Computed values

NbFe2In (No. 225) by MACE-MPA-0 (machine-learned potential) => cell volume V (Z = 4) 238.7 Å³
Sc2TaNbO8 (No. 21) by r2SCAN meta-GGA => cell volume V (24 atoms) 317.4 Å³
MnIn31O32 (No. 107) by HSEsol => cell volume V 2249 Å³, number of atoms in the cell 128
CaAlSiN3 (No. 4) by r²SCAN+rVV10 => cell volume V (12 atoms) 139.6 Å³
WSeS (No. 58) by vdW-DF3-opt2 => cell volume V (Z = 4) 230.3 Å³, volume per atom 19.19 Å³
HfAlC2 (No. 123) by HSE06 hybrid DFT => cell volume V 45.80 Å³, number of formula units Z 1
RuO2 (Pa-3) by SCAN+rVV10 => cell volume V (Z = 4) 112.8 Å³, volume per atom 9.396 Å³
CdAgZn (No. 187) by DFT (PBEsol) => cell volume V 50.88 Å³, number of formula units Z 1
Cs2SrSiO4 (No. 29) by r2SCAN meta-GGA => cell volume V 1269 Å³, number of atoms in the cell 64
olivine-type LiNiPO4 by rev-vdW-DF2 => cell volume V 275.0 Å³, number of formula units Z 4, volume per atom 9.820 Å³
MnCr2O6 (No. 162) by r²SCAN+U => cell volume V (9 atoms) 83.61 Å³
NaYS2 (R-3m) by DFT (PBEsol) => cell volume V (hexagonal axes, 12 atoms) 264.7 Å³, volume per atom 22.06 Å³
CrMn2Ga (No. 123) by SevenNet-0 (machine-learned potential) (remark: doubtful: it relaxed to a cell whose proportions differ from the given one's by over 8%) => cell volume V (Z = 1) 49.10 Å³, volume per atom 12.28 Å³
BaSiSe3 (C2/m) by r²SCAN+rVV10 => cell volume V 601.6 Å³, number of atoms in the cell 20, volume per atom 30.08 Å³
delafossite CuInO2 (R-3m) by DFT-LDA => cell volume V (hexagonal axes) 158.4 Å³, number of formula units Z 3, volume per atom 13.20 Å³
TaW (No. 65) by PET-OMat-S (machine-learned potential) => cell volume V 68.29 Å³, number of formula units Z 2